Calculated properties

1. Sr₃CoN₃ (P6₃/m): r2SCAN mean phonon frequency ⟨ω⟩ for Sr atoms 132 cm⁻¹, mean phonon frequency ⟨ω⟩ for Co atoms 249 cm⁻¹, mean phonon frequency ⟨ω⟩ for N atoms 394 cm⁻¹
2. BaTeF (C2/m): r2SCAN+rVV10 mean phonon frequency ⟨ω⟩ for Ba atoms 93 cm⁻¹, mean phonon frequency ⟨ω⟩ for Te atoms 93 cm⁻¹, mean phonon frequency ⟨ω⟩ for F atoms 204 cm⁻¹
3. Li₆ZnO₄ (P4₂/nmc): r2SCAN mean phonon frequency ⟨ω⟩ for Li atoms 456 cm⁻¹, mean phonon frequency ⟨ω⟩ for Zn atoms 188 cm⁻¹, mean phonon frequency ⟨ω⟩ for O atoms 397 cm⁻¹
4. ilmenite-type ZnGeO₃: r2SCAN mean phonon frequency ⟨ω⟩ for Zn atoms 175 cm⁻¹, mean phonon frequency ⟨ω⟩ for Ge atoms 285 cm⁻¹, mean phonon frequency ⟨ω⟩ for O atoms 494 cm⁻¹
5. LaCoSi (P4/nmm): r2SCAN+rVV10 mean phonon frequency ⟨ω⟩ for La atoms 113 cm⁻¹, mean phonon frequency ⟨ω⟩ for Co atoms 202 cm⁻¹, mean phonon frequency ⟨ω⟩ for Si atoms 308 cm⁻¹
6. Ca6Sn2NH (Fm-3m): r2SCAN mean phonon frequency ⟨ω⟩ for Ca atoms 172 cm⁻¹, mean phonon frequency ⟨ω⟩ for Sn atoms 92 cm⁻¹, mean phonon frequency ⟨ω⟩ for N atoms 410 cm⁻¹, mean phonon frequency ⟨ω⟩ for H atoms 726 cm⁻¹
7. MnZrSnO₆ (P4₂nm): r2SCAN+U mean phonon frequency ⟨ω⟩ for Mn atoms 332 cm⁻¹, mean phonon frequency ⟨ω⟩ for Zr atoms 211 cm⁻¹, mean phonon frequency ⟨ω⟩ for Sn atoms 205 cm⁻¹, mean phonon frequency ⟨ω⟩ for O atoms 453 cm⁻¹
8. RbNd₂CuS₄ (Cmcm): r2SCAN mean phonon frequency ⟨ω⟩ for Rb atoms 80 cm⁻¹, mean phonon frequency ⟨ω⟩ for Nd atoms 110 cm⁻¹, mean phonon frequency ⟨ω⟩ for Cu atoms 107 cm⁻¹, mean phonon frequency ⟨ω⟩ for S atoms 223 cm⁻¹